Simulation summary

CoGa2 [#140] by the RPA on formation and cohesion (on r²SCAN's orbitals) => RPA atomization energy per atom 3.37 eV/atom
Cu2GaBSe4 [I-4] by the RPA on formation and cohesion (on r²SCAN's orbitals) => RPA atomization energy per atom 3.48 eV/atom, compound formation energy from RPA total energies -0.438 eV/atom
Mg2TeO5 [#15] by the RPA on formation and cohesion (on r²SCAN's orbitals) => RPA atomization energy per atom 4.34 eV/atom
rhombohedral GeTe by the RPA on formation and cohesion (on r²SCAN's orbitals) => RPA atomization energy per atom 3.04 eV/atom [experimental value: cohesive energy 589 kJ/mol (heats of formation)]
LiZn2ScS4 [#156] by the RPA on formation and cohesion (on r²SCAN's orbitals) => RPA atomization energy per atom 3.83 eV/atom, compound formation energy from RPA total energies -1.51 eV/atom
MgTiN2 [#166] by the RPA on formation and cohesion (on r²SCAN's orbitals) => RPA atomization energy per atom 5.32 eV/atom